Compound; Space group; System; Theory; Remark; Result
tetragonal VFePtPd; I-4m2; -; PET-OMat-S (machine-learned potential); -; incompressibility 146 GPa
Al2Ni3As; R-3m; on the lattice of Mg2Ni3As; DFT (PBEsol); doubtful: the average over energy may be far from the value at the Fermi level itself, and can even change the other way; density of states N(E) averaged over approximately E_F ± 0.2 eV 0.532 states/eV per atom
orthorhombic AgSn2InTe4; Imma; Imma chemical order, 46% hetero-pairs; PET-OMAD-S (machine-learned potential); -; enthalpy of formation -0.23 eV/atom
trigonal HfTi2C2; P-3m1; (0001) surface plane; r2SCAN meta-GGA; -; surface energy per unit area 1.75 J m-2
amorphous Si0.75B0.25OxNy (N/(N+O) = 0.51); -; -; r2SCAN+rVV10; a learned potential made the glass; "mean Born charge of B 2.08 e; mean Born charge of N -2.11 e; mean Born charge of O -1.81 e; mean Born charge of Si 3.24 e"
orthorhombic C10H4F2O2S; Pnma; under 1.5 GPa pressure; r2SCAN+D3(BJ); -; conduction-band effective mass 2.26 m0
tetragonal Pd6CuAu; P4/mmm; -; r2SCAN meta-GGA; -; mean atomic volume 14.8 Å³/atom
rhombohedral MgAl2SnO6; R3; -; rigid-ion Morse (force field); -; mean atomic volume 9.8 Å³/atom